| crystal | space group | case | theory | calculated band gap [eV] |
|---|---|---|---|---|
| tetragonal CoMnTeO6 | P42nm, no. 102 | - | DFT-HSE06 | 1.12 |
| hexagonal Mg3NiRh2Sn3 | P-62m, no. 189 | - | DFT-HSE06 | 0.00 |
| monoclinic C6FI2N3O6 | C2, no. 5 | under 0.5 GPa | HISS | 3.38 |
| GdLuCu2O2S2 | P4mm | - | DFT-r2SCAN | 1.80 |
| rhombohedral BaAgZn2 | R3m, no. 160 | - | DFT-PBEsol | 0.00 |
| Ag4SiGeS6 | Cm | at 8 GPa | optB86b-vdW | 0.86 |
| KLi6SbO6 | R-3m | - | DFT-HSE06 | 5.21 |
| Sr3SeTe2 | Immm | - | rMGGAC | 2.55 |
| hexagonal Zr6PdBi2 | P-62m, no. 189 | - | DFT-r2SCAN | 0.00 |
| trigonal Hf2ZrSe4Te2 | P3m1, no. 156 | - | r2SCAN+D3(BJ) | 0.00 |
| orthorhombic NaHF2 (sodium hydrogen difluoride) | Pnnm, no. 58 | (001) slab, d_slab = 5.2 Å | DFT-HSE06 | 8.35 |
| trigonal LiCdMoF6 | P-31c, no. 163 | - | DFT-HSE06 | 3.40 |
| Fr2ZrTe3O12 | R-3m | - | DFT-HSE06 | 3.45 |
| monoclinic Cs3Gd(PO4)2 | P21, no. 4 | - | DFT-HSE06 | 6.18 |
| Cr2VSe4 | C2/m | - | DFT-HSE06 | 1.42 |
| orthorhombic SbNO2F6 | Cmmm, no. 65 | - | r2SCAN50 | 10.21 |